{"compound": "Ba3Cr2WO9", "space_group": "P63/mmc", "method": "PBE+U", "unit cell volume [Å³]": 412.8, "number of atoms in the cell": 30}
{"compound": "CaPbCl4", "space_group": "#123", "method": "r2SCAN", "unit cell volume [Å³]": 161.1, "number of atoms in the cell": 6}
{"compound": "Cu3In2Sn", "space_group": "#38", "method": "r2SCAN", "unit cell volume (12 atoms) [Å³]": 219.0, "volume per atom [Å³]": 18.25}
{"compound": "Ga2TeSSe", "space_group": "#9", "method": "PBEsol", "unit cell volume (20 atoms) [Å³]": 563.0}